Hf2Ti2N3 [C2/m], (31-1) surface / r2SCAN meta-GGA (remark: on (31−1), next to Hf) / NH3 dissociation barrier relative to the adsorbed molecule at the r2SCAN level: 0.81 eV / transition-state energy ETS for dissociative adsorption of NH3 (r²SCAN): -0.163 eV